{"compound": "Ca3Ga3Al2", "space_group": "Cmcm", "method": "r2SCAN meta-GGA", "heat of formation [eV/atom]": -0.51}